DFT results

Compound, Space group, System, Method, Remark, Result, experimental value
PtS2/Mo0.5W0.5Te2 vdW heterojunction, -, -, r2SCAN+rVV10 with HSE06 band edges, this method failed a lab check: barrier for holes, hole barrier from the lower sheet into the upper 1.869 eV, -
La3Mg2Ag, P4/mmm, -, r2SCAN, -, states at the Fermi level 0.79 per eV per atom, -
film of NiGe(001) on CdP2(100), -, -, r2SCAN+rVV10, this method failed a lab check: work of separation, work of separation 1.40 J/m², -
AlPO4·2H2O, P21/c, -, r2SCAN, -, energy above hull 0.0 meV/atom; cohesive energy 4.75 eV/atom; density 2.52 g/cm³, density 2.54 g/cm³ (metavariscite)
Hf2S3Se, P-3m1, "ultrathin sheet, 1 layer", PET-OMat-S+D3(BJ) (machine-learned potential), -, cleavage energy 0.40 J/m², -
Mg2CoSe3, P2/m, -, r2SCAN+rVV10, -, largest atomic moment 2.27 μB; magnetisation 0.00 T; lead of parallel spins over the best other order -106 meV per magnetic atom, -
V2CrRu3, Cmmm, -, r2SCAN, -, resistivity times mean free path along worst axis 13.0 ×10⁻¹⁶ Ω m²; spin polarisation of current 13 %, -
RbPrTe4, P4/nbm, at 300 K, r2SCAN+rVV10, -, frequency below which heat is carried (50%) 32 cm-1; frequency below which heat is carried (90%) 71 cm-1, -
TaTeSe, Cm, -, r2SCAN+D4, -, density 8.67 g/cm³; energy above competing phases 2 meV/atom; states at Fermi level 0.34 per eV per atom, -
CeCrP2N6, C2/c, -, r2SCAN, -, states at the Fermi level per eV per atom of its element (Ce 5d) 0.025; states at the Fermi level per eV per atom of its element (Ce 4f) 0.32; states at the Fermi level per eV per atom of its element (Cr 3d) 0.75; states at the Fermi level per eV per atom of its element (P 3p) 0.013; states at the Fermi level per eV per atom of its element (N 2p) 0.14, -
Na3Ca2NpS6, C2/m, -, r2SCAN, -, field gradient Vzz (Ca) 0.85 ×10²¹ V/m²; field gradient's asymmetry (Ca) 0.04; quadrupole coupling size (Ca) 0.837 MHz; highest NQR line (Ca) 0.179 MHz, -
MgAl2S4, Pnma, Eu on Mg's site, r2SCAN with HSE06 band edges, -, emission width at 300 K (electron capture at charge +1) 0.30 eV, -
Y3Ge7, Cmmm, -, r2SCAN, -, density 6.22 g/cm³; cohesive energy 4.48 eV/atom; states at Fermi level 0.289 per eV per atom, -
TiTaFe4Sn2, P4/mmm, -, r2SCAN, -, theoretical band gap 0.00 eV, -
La5Si3N, I4/mcm, -, r2SCAN, -, nearest neighbours (La–N) 2.36 Å; nearest neighbours (Si–Si) 2.53 Å; nearest neighbours (La–Si) 3.15 Å, -
Cd3PI2Cl, Pm, -, r2SCAN+rVV10 shifted to the HSE06 gap, -, refractive index at 589 nm (at 12° from a) 2.35; refractive index at 589 nm (at 14° from c) 2.41; refractive index at 589 nm (along b) 2.42, -